According to DFT-PBEsol, NiAs-type titanium arsenide (space group P6₃/mmc) has a conventional cell volume (Z = 2) of 68.38 Å³.
According to rev-vdW-DF2, Mg₂Sn₃S₅ (space group R3̄m) has a conventional cell volume (hexagonal axes, 30 atoms) of 680.8 Å³.
At the SevenNet-l3i5 (machine-learned potential) level, Ge₃Sn₂SeTe₄ (space group Imm2) shows a conventional cell volume of 590.9 Å³ and a number of formula units Z of 2.
According to DFT-r2SCAN, CaCuAl₄Ge₂ (space group R3̄m) has a conventional cell volume (hexagonal axes) of 462.1 Å³ and a number of atoms in the cell of 24.
According to DFT-HSE06, Cu2B2Se3S (space group C2) has a conventional cell volume of 259.5 Å³ and a number of formula units Z of 2.
At the r²SCAN+rVV10 level, Rb₅Te₂I₂ (space group Cmce) shows a conventional cell volume of 1620 Å³, a number of atoms in the cell of 36 and a volume per atom of 44.99 Å³.
At the DFT-PBEsol level, Cd2ZnSeTeS (space group Cc) shows a conventional cell volume of 638.6 Å³, a number of atoms in the cell of 24 and a volume per atom of 26.61 Å³.
According to r²SCAN+rVV10, Cs₂Mg₂Te₃ (space group C2/m) has a conventional cell volume of 559.9 Å³, a number of atoms in the cell of 14 and a volume per atom of 39.99 Å³.
At the PET-MAD-S 1.6 (machine-learned potential) level, LiBF₄ (lithium tetrafluoroborate) (space group P4̄3m) shows a conventional cell volume (6 atoms) of 58.70 Å³.
At the DFT-PBEsol level, Ga₂O₃ (gallium(III) oxide) (space group R3̄) shows a conventional cell volume (hexagonal axes, 30 atoms) of 306.0 Å³ and a volume per atom of 10.20 Å³.
According to PET-OMat-S (machine-learned potential), Ti (space group Fm-3m) has a conventional cell volume (4 atoms) of 68.94 Å³.
At the DFT-r2SCAN level, YZrSb (space group I4/mmm) shows a conventional cell volume (12 atoms) of 305.0 Å³.
According to DFT-r2SCAN, LaZn₂Al₂ (space group I4/mmm) has a conventional cell volume of 197.6 Å³ and a number of atoms in the cell of 10.
At the SG4 level, CsRb2P (space group Fm-3m) shows a conventional cell volume of 578.3 Å³ and a number of formula units Z of 4.
At the PET-MAD-S 1.6 (machine-learned potential) level, ZrNb2W3 (space group P4/mmm) shows a conventional cell volume of 105.6 Å³ and a number of atoms in the cell of 6.
According to DFT-r2SCAN, NaO (sodium peroxide) (space group P6̄2m) has a conventional cell volume of 145.6 Å³ and a number of atoms in the cell of 12.
At the r²SCAN+rVV10 level, Ag₅PdBr₈ (space group I4̄) shows a conventional cell volume of 702.0 Å³, a number of formula units Z of 2 and a volume per atom of 25.07 Å³.
According to PET-OMat-S (machine-learned potential), Ga₃PSb₂ (space group I4̄m2) has a conventional cell volume of 321.1 Å³, a number of formula units Z of 2 and a volume per atom of 26.76 Å³.
At the r²SCAN+rVV10 level, Zn4(P2S6)3 (space group C2/m) shows a conventional cell volume of 1253 Å³ and a number of formula units Z of 2.
According to vdW-DF3-opt1, TiAuSi₂ (space group P4/mmm) has a conventional cell volume (Z = 1) of 60.02 Å³.
According to DFT-r2SCAN, Ca3Ag6Ga5 (space group Pmmn) has a conventional cell volume of 560.3 Å³, a number of atoms in the cell of 28 and a volume per atom of 20.01 Å³.
At the DFT-r2SCAN level, Hg₃Zn₄S₃Te₄ (space group R3m) shows a conventional cell volume (hexagonal axes, 42 atoms) of 1150 Å³.
At the optPBE-vdW level, Mg₂Ag₂Ga₂SeS₅ (space group P1) shows a conventional cell volume of 279.6 Å³ and a number of formula units Z of 1.
According to DFT-PBE, scheelite-type BaWO4 (space group I41/a) has a conventional cell volume (24 atoms) of 422.3 Å³.
At the r²SCAN+rVV10 level, ZnSnO (space group Cm) shows a conventional cell volume of 829.4 Å³ and a number of atoms in the cell of 48.
According to DFT-HSE06, Cr₂InTaO₆ (space group R3) (remark: doubtful: this method may have relaxed the cell to another structure than the given one) has a conventional cell volume (hexagonal axes) of 351.4 Å³ and a number of atoms in the cell of 30.
According to DFT-r2SCAN, Sc5TaRu6 (space group Cmmm) has a conventional cell volume of 387.1 Å³, a number of atoms in the cell of 24 and a volume per atom of 16.13 Å³.
At the DFT-r2SCAN level, V2MoB4 (space group Immm) shows a conventional cell volume of 123.7 Å³ and a number of atoms in the cell of 14.
According to DFT (LDA), ScSb3Se2Te4 (space group R3m) has a conventional cell volume (hexagonal axes) of 863.1 Å³ and a number of atoms in the cell of 30.
At the DFT (LDA) level, Mo2SeTe3 (space group P3m1) shows a conventional cell volume of 135.2 Å³ and a number of formula units Z of 1.
At the DFT-PBEsol level, SiSe₂ (silicon diselenide) (space group C222₁) shows a conventional cell volume (24 atoms) of 669.3 Å³.
At the MACE-MPA-0 (machine-learned potential) level, GaAlN₂ (space group P3m1) shows a conventional cell volume (12 atoms) of 134.2 Å³.